Crystal; Symmetry; System; Theory; (PF/τ)_max (300 K) [×10¹⁰ W/(m K² s)]; (PF/τ)_max (600 K) [×10¹⁰ W/(m K² s)]; (PF/τ)_max (900 K) [×10¹⁰ W/(m K² s)]
silver molybdate; Fd-3m, No. 227; mobile holes (h⁺); HSE06 with spin–orbit coupling; 12; 24; 27